Compound, Space group, Functional, Energy above hull (E_hull) [meV/atom], Theoretical density [g/cc]
triclinic K2Co(NO2)2Cl2, P-1, r²SCAN+U, 134, 2.43